- monoclinic AuCu2Ni2Zn2 [C2/m]: r2SCAN ε″ (interband, 0.5 eV) 42, ε″ (interband, 0.75 eV) 26, ε″ (interband, 1 eV) 22, ε″ (interband, 1.25 eV) 20, ε″ (interband, 1.5 eV) 18, ε″ (interband, 2 eV) 17